Simulation summary

1. NdZnSbO (space group P4/nmm): r²SCAN+rVV10 volume of the unit cell (Z = 2) 163.8 Å³
2. Zr-Ir-Al compound ZrIrAl (space group Pnma, #62): r2SCAN meta-GGA volume of the unit cell 208.0 Å³, number of atoms in the cell 12
3. nickel aluminum oxide (Ni₁₈AlO₃₈) (space group P3̄, #147): r2SCAN meta-GGA volume of the unit cell 575.7 Å³, number of formula units Z 1
4. inverse perovskite Sc₃InN: DFT (PBE) volume of the unit cell 89.32 Å³, number of atoms in the cell 5
5. Zr-Sc-Rh compound ZrScRh₁₀ (space group C2/m, #12): r2SCAN meta-GGA volume of the unit cell 350.9 Å³, number of atoms in the cell 24
6. GdHf₁₆(PN₄)(CN₂)₉N₁₄ (space group P3, #143): r2SCAN meta-GGA volume of the unit cell 776.2 Å³, number of formula units Z 1, volume per atom 12.32 Å³
7. rock-salt TiN (space group Fm-3m): SevenNet-0 (machine-learned potential) volume of the unit cell 76.93 Å³, number of atoms in the cell 8
8. Rh-Cu compound Rh₂Cu₃ (space group I4/mmm, #139): SOGGA volume of the unit cell 122.5 Å³, number of formula units Z 2, volume per atom 12.25 Å³
9. K2SBr5Cl (space group I4mm): PET-MAD-S 1.6+D3(BJ) (machine-learned potential) volume of the unit cell 517.4 Å³, number of atoms in the cell 18
10. lithium cadmium gallium fluoride (LiCdGaF₆) (space group P3̄1c, #163): DFT (PBE) volume of the unit cell (Z = 2) 224.1 Å³
11. Zr-Ga compound Zr₂Ga (space group I4/mcm, #140): r2SCAN meta-GGA volume of the unit cell 244.1 Å³, number of atoms in the cell 12
12. SrRuIrSi2 (space group I-4m2): DFT (PBEsol) volume of the unit cell 175.7 Å³, number of atoms in the cell 10, volume per atom 17.57 Å³
13. rhenium carbide (ReC₂) (space group P6₃/mmc, #194): PET-OMat-S (machine-learned potential) volume of the unit cell 57.25 Å³, number of formula units Z 2, volume per atom 9.541 Å³
14. iron palladium selenide (FePd₁₅Se₃₂) (space group P1̄, #2): r2SCAN meta-GGA volume of the unit cell 1002 Å³, number of atoms in the cell 48
15. C49 zirconium disilicide: PET-OMat-S (machine-learned potential) volume of the unit cell (Z = 4) 202.1 Å³
16. YNi12B6 (space group R-3m): r2SCAN meta-GGA volume of the unit cell (hexagonal axes, 57 atoms) 562.0 Å³, volume per atom 9.860 Å³